DFT results

C₁₂H₁₀N₂O in Pc / HSE06 / computed band gap 3.56 eV
PdAm(IO₃)₄ in P1 / r2SCAN / sizes of spin moments (with spin-orbit coupling, Pd) 0.56 μB / sizes of spin moments (with spin-orbit coupling, Am) 5.48 μB / net spin moment (with spin-orbit coupling) 6.83 μB per formula unit